Simulation summary

[HSE06] tetragonal AgAlGeO4(110) (space group I-4), terminated by O over Ge, from the bulk band edges: surface ionization potential = 8.4 eV